First-principles data

With r2SCAN, we obtain for strontium palladium aluminum silicide (Sr2Pd3Al4Si) (#115) an electrons per atom (filled shells, Pd 4d) of 9.4, a band centre from the Fermi level (filled shells, Pd 4d) of -3.63 eV, an electrons per atom (filled shells, Al 3p) of 2.2, a band centre from the Fermi level (filled shells, Al 3p) of -2.88 eV, an electrons per atom (filled shells, Si 3p) of 3.1 and a band centre from the Fermi level (filled shells, Si 3p) of -3.43 eV. With r2SCAN, we obtain for intermetallic PuPdGa (#194) an electrons per atom (filled shells, Ga 4s) of 1.1, a band centre from the Fermi level (filled shells, Ga 4s) of -6.37 eV, an electrons per atom (filled shells, Ga 4p) of 1.8 and a band centre from the Fermi level (filled shells, Ga 4p) of -2.40 eV.